DFT results

Q: What does GFN1-xTB (tight binding) give for CSi₁₁ (C2)?
A: The conventional cell volume (Z = 2) is 474.2 Å³.

Q: What does PBE give for GeSi5 (P3m1)?
A: The cell volume (6 atoms) is 125.5 Å³.

Task: estimate the optPBE-vdW result for silicon(IV) oxide (Pnma).
Answer: volume of the conventional unit cell (Z = 4) 104.4 Å³

Task: estimate the PBEsol result for BiHg₂BaSb (P2₁/m).
Answer: conventional cell volume (10 atoms) 309.1 Å³ and volume per atom 30.91 Å³

Task: estimate the PBEsol result for GeSi3 (Pmma).
Answer: cell volume V 166.1 Å³ and number of formula units Z 2

Task: estimate the rev-vdW-DF2 result for Nb₃SeS (Cmcm).
Answer: cell volume V (20 atoms) 373.4 Å³

Task: estimate the r²SCAN result for MgNb2O4 (Imm2).
Answer: cell volume (14 atoms) 158.9 Å³

Q: What does r²SCAN give for ReCrV₈ (C2/m)?
A: The cell volume is 262.5 Å³ and the number of formula units Z is 2.